First-principles data

SevenNet-0 (machine-learned potential) run on AlBaCl2GaO3 in P-62c, hexagonal finished: volume of the unit cell = 282.8 Å³, number of formula units Z = 2, volume per atom = 17.68 Å³
GGA-PBEsol run on Ba4PPt in C2/c, monoclinic finished: volume of the unit cell (24 atoms) = 1069 Å³
r2SCAN meta-GGA run on TaW8 in I4/mmm, tetragonal finished: volume of the unit cell = 291.0 Å³, number of atoms in the cell = 18
r2SCAN meta-GGA run on Ga9Ir3Zr2 in Cmcm, orthorhombic finished: unit-cell volume = 884.8 Å³, number of atoms in the cell = 56